| crystal | space group | functional | lowest ω_opt(Γ) (< 0 if imaginary) [1/cm] | direction-averaged optical dielectric constant | polarization-averaged long-wavelength refractive index | ne − no |
|---|---|---|---|---|---|---|
| tetragonal NaLi2SeCl | I4mm | PBEsol | 100.3 | 3.257 | 1.805 | -0.135 |